Calculated properties

Cl|Si3|H at −2.1% strain with 20×10¹² holes per cm² by LDA (rigid bands) -> Stark contribution to the band-gap shift 17 meV
H|Ge1Si2|Br at −1% strain with 20×10¹² holes per cm² by LDA (rigid bands) -> Stark contribution to the band-gap shift 49 meV, capacitance equivalent thickness 1.70 nm